Calculated properties

compound  space group  method  result
orthorhombic Sr4OS3  Pmn21  r²SCAN  cell volume V (Z = 2) 483.0 Å³
ramanite-(Rb) (RbB5O6(OH)4·2H2O)  -  r2SCAN+rVV10  cell volume V 1111 Å³; number of formula units Z 4
tetragonal VS2  P42/mnm  LDA  cell volume V 98.04 Å³; number of atoms in the cell 6
C15 SrIr2  -  PET-OMat-S (machine-learned potential)  cell volume V (24 atoms) 465.8 Å³
cubic Li4Zn4AsP3  P-43m  PBEsol  cell volume V 187.7 Å³; number of formula units Z 1
rhombohedral Mg2HfTi  R3m  r²SCAN  cell volume V (hexagonal axes) 253.4 Å³; number of formula units Z 3
tetragonal MgIn3Sn4  P4/mmm  r²SCAN  cell volume V (Z = 1) 208.2 Å³
Mg2SeTe  R3m  PBEsol+D3(BJ)  cell volume V (hexagonal axes) 342.8 Å³; number of atoms in the cell 12
monoclinic KGaSe2  C2/c  r²SCAN  cell volume V 485.0 Å³; number of formula units Z 4
tetragonal MoAuZn  P4mm  PBEsol  cell volume V (6 atoms) 91.08 Å³
Cd5HgS2Te4  P3m1  r²SCAN  cell volume V 381.8 Å³; number of atoms in the cell 12; volume per atom 31.82 Å³
orthorhombic Sr2Pt5Ag5  Pmmm  r²SCAN  cell volume V 237.7 Å³; number of formula units Z 1
trigonal TiTaC2  P-3m1  OFR2  cell volume V 127.5 Å³; number of formula units Z 3
tetragonal NaAcPb2Se4  I4/mmm  PBEsol  cell volume V (16 atoms) 461.0 Å³
triclinic Ga2Al4As6H  P1  r2SCAN+rVV10  cell volume V (Z = 1) 284.1 Å³
Ba2SrPbSe4  P2/m  vdW-DF3-opt1  cell volume V 258.4 Å³; number of atoms in the cell 8